Calculated properties

r2SCAN meta-GGA run on Th3Pt3Sb4 (space group I-43d, #220) finished: M_tot = 0.00 μB per formula unit